formula, space group, theory, result
RaBaPb2, Amm2, DFT-r2SCAN, conventional cell volume (8 atoms) 348.1 Å³; volume per atom 43.51 Å³
BaSrV2O6, P4/mmm, DFT-r2SCAN, unit cell volume 117.6 Å³; number of formula units Z 1; volume per atom 11.76 Å³